Computed values

Crystal  Symmetry  Case  Theory  Remark  Result
WO₈P₂  C2/m  Hᵢ  r²SCAN+rVV10 with HSE06 band edges  further charges may be stable  transition level above valence band (+1/0) 2.60 eV; transition level below conduction band (+1/0) 0.99 eV
sinoite (Si₂N₂O)  -  P_Si–P_Si pair  PBE0  -  transition level above valence band (+2/0) 3.70 eV; transition level above valence band (0/-2) 5.88 eV
WMg₃O₆  R3̄  Cl_O, 18f site, fractional coordinates 0.02, 0.2, 0.4  HSE06  further charges may be stable  transition level above valence band (+1/0) 4.04 eV; transition level below conduction band (+1/0) 0.76 eV
monoclinic ZrO2  P21/c  Cl on O's site next to Mg on Zr's site  r2SCAN  the host may rearrange around Cl_O–Mg_Zr(+1)  transition level above valence band (+3/+1) -0.11 eV; transition level above valence band (+1/-1) 0.46 eV
SnBiSbO₆  P312  Vac_Sn  r²SCAN with HSE06 band edges  further charges may be stable  transition level above valence band (+1/-1) 0.58 eV; transition level below conduction band (+1/-1) 2.87 eV; transition level above valence band (-1/-2) 0.95 eV; transition level below conduction band (-1/-2) 2.50 eV; transition level above valence band (-2/-4) 1.01 eV; transition level below conduction band (-2/-4) 2.44 eV
wurtzite AlN  P6₃mc  Ca_Al–Y_Al pair  PBE0  -  transition level above valence band (+1/0) 0.92 eV; transition level above valence band (0/-1) 1.45 eV
wurtzite-derived ZnSiN₂  -  Zn_Si  HSE06  -  transition level above valence band (0/-1) 0.97 eV; transition level below conduction band (0/-1) 3.86 eV; transition level above valence band (-1/-2) 1.69 eV; transition level below conduction band (-1/-2) 3.14 eV
GeAsSe  Pnna  interstitial H  r²SCAN+rVV10 with HSE06 band edges  -  transition level above valence band (+1/-1) 1.60 eV; transition level below conduction band (+1/-1) 0.67 eV
AlSiSe₃  P3̄1m  N_Se  r²SCAN+rVV10 with HSE06 band edges  -  transition level above valence band (+1/0) 0.57 eV; transition level below conduction band (+1/0) 1.94 eV; transition level above valence band (0/-1) 0.78 eV; transition level below conduction band (0/-1) 1.73 eV
Sc₂Se₂S  C2/m  Mg_Sc, 2d position, fractional coordinates 0, 0.5, 0.5  HSE06  -  transition level above valence band (0/-1) 0.01 eV; transition level below conduction band (0/-1) 1.52 eV
BN  F4̄3m  C_N–Mg_B pair  PBE0  -  transition level above valence band (+1/0) 0.40 eV; transition level above valence band (0/-1) 1.99 eV; transition level above valence band (-1/-2) 4.47 eV
CuAu-type In₀.₅Ga₀.₅P  -  O_P  r²SCAN with HSE06 band edges  further charges may be stable  transition level above valence band (+1/-1) 1.02 eV; transition level below conduction band (+1/-1) 0.73 eV
rock-salt MgO  -  S_O  DD-RSH-CAM  further charges may be stable  transition level above valence band (+4/0) 1.96 eV; transition level below conduction band (+4/0) 6.61 eV
Cu₂AgPS₄  Pmn2₁  Vac_Ag  HSE06  -  transition level above valence band (0/-1) 0.11 eV; transition level below conduction band (0/-1) 2.31 eV
AgAlGe2O6  C2/c  Ge vacancy  r²SCAN with HSE06 band edges  further charges may be stable  transition level above valence band (+1/0) 0.18 eV; transition level below conduction band (+1/0) 3.06 eV; transition level above valence band (0/-2) 1.03 eV; transition level below conduction band (0/-2) 2.21 eV; transition level above valence band (-2/-3) 2.21 eV; transition level below conduction band (-2/-3) 1.03 eV
InPS₄  I4̄  Mg_In  DD-RSH-CAM  -  transition level above valence band (+1/-1) 0.95 eV; transition level below conduction band (+1/-1) 3.23 eV
2H-WS₂  -  Vac_W  HSE06  v_W(-3) may not be converged  transition level above valence band (-2/-3) 1.44 eV; transition level below conduction band (-2/-3) 0.07 eV
Zn2TaN3  Cmc21  interstitial Ta  HSE06  further charges may be stable  transition level above valence band (+4/+3) 1.48 eV; transition level below conduction band (+4/+3) 2.02 eV; transition level above valence band (+3/+2) 2.46 eV; transition level below conduction band (+3/+2) 1.04 eV
orthorhombic Bi₂SiO₅  Cmc2₁  Al_Si  r²SCAN with HSE06 band edges  further charges may be stable  transition level above valence band (0/-1) 0.63 eV; transition level below conduction band (0/-1) 3.39 eV
ZnTe  F4̄3m  In_Zn  DD-RSH-CAM  -  transition level above valence band (+1/-1) 2.20 eV; transition level below conduction band (+1/-1) 0.60 eV
ScOCl  Pmmn  S_Cl  r²SCAN+rVV10 with HSE06 band edges  -  transition level above valence band (+1/0) 1.81 eV; transition level below conduction band (+1/0) 4.19 eV; transition level above valence band (0/-1) 2.71 eV; transition level below conduction band (0/-1) 3.29 eV
chalcopyrite AgGaSe2  I-42d  Tm atom occupying an Ag lattice site  HSE06  further charges may be stable; 4f levels left out  transition level above valence band (+2/+1) 1.34 eV; transition level below conduction band (+2/+1) 0.06 eV; transition level above valence band (+1/0) 1.39 eV; transition level below conduction band (+1/0) 0.01 eV
quartz (SiO₂)  P3₂21  Ga_Si  DD-RSH-CAM  further charges may be stable  transition level above valence band (+2/+1) 1.20 eV; transition level below conduction band (+2/+1) 9.74 eV; transition level above valence band (+1/0) 2.32 eV; transition level below conduction band (+1/0) 8.62 eV; transition level above valence band (0/-1) 3.74 eV; transition level below conduction band (0/-1) 7.20 eV
amorphous Ge₃₃.₃₃O₆₆.₆₇  -  Vac_O, average over sites  HSE06  this method failed its lab check; a learned potential made the glass  transition level above valence band (+2/+1) 2.92 eV; transition level below conduction band (+2/+1) 2.30 eV; transition level above valence band (+1/0) 2.25 eV; transition level below conduction band (+1/0) 2.98 eV; transition level above valence band (-1/-2) 4.75 eV; transition level below conduction band (-1/-2) 0.48 eV
ordered Hf₀.₅Zr₀.₅O₂  Pc  La_Hf–Ta_Hf pair, modeled as an ordered alloy  PBE0  -  transition level above valence band (+1/0) 0.98 eV; transition level above valence band (0/-1) 5.22 eV; transition level above valence band (-1/-2) 5.56 eV
4H-SiC  P6₃mc  Al_Si–Al_Si pair  HSE06  -  transition level above valence band (0/-1) 0.12 eV; transition level below conduction band (0/-1) 3.02 eV; transition level above valence band (-1/-2) 0.82 eV; transition level below conduction band (-1/-2) 2.32 eV
chalcopyrite-type CuPN₂  -  Vac_Cu  r²SCAN with HSE06 band edges  further charges may be stable  transition level above valence band (0/-1) 0.55 eV; transition level below conduction band (0/-1) 2.74 eV
B₂AsP  P4̄m2  O_As  r²SCAN with HSE06 band edges  -  transition level above valence band (+1/0) 0.34 eV; transition level below conduction band (+1/0) 1.46 eV; transition level above valence band (0/-1) 1.36 eV; transition level below conduction band (0/-1) 0.44 eV
Al5As3S3  Pmm2  interstitial As  HSE06  further charges may be stable  transition level above valence band (+2/+1) 0.18 eV; transition level below conduction band (+2/+1) 2.13 eV; transition level above valence band (+1/-1) 1.42 eV; transition level below conduction band (+1/-1) 0.88 eV
HfO₂  Pca2₁  Be_Hf  r²SCAN with HSE06 band edges  further charges may be stable  transition level above valence band (0/-2) 1.41 eV; transition level below conduction band (0/-2) 4.67 eV
ScSbSe₃  R3m  Sb_Se, 3a position with (x, y, z) = (0, 0, 0.82)  r²SCAN+rVV10 with HSE06 band edges  -  transition level above valence band (0/-1) 0.01 eV; transition level below conduction band (0/-1) 1.23 eV
ZnMg₂O₃  P3̄m1  Vac_Mg  HSE06  further charges may be stable  transition level above valence band (+2/-2) 0.63 eV; transition level below conduction band (+2/-2) 4.33 eV